Calculated properties

formula, space group, functional, unit cell volume (4 atoms) [Å³]
tetragonal ordered In0.5Ga0.5Te, "P4/mmm, tetragonal", r²SCAN, 111.8